Calculated properties

Within HSE06, Mn replacing Al (MnAl) in Al2SiTe (I-42d) is found to have a transition level above valence band (0/-1) of 0.66 eV and a transition level below conduction band (0/-1) of 0.93 eV.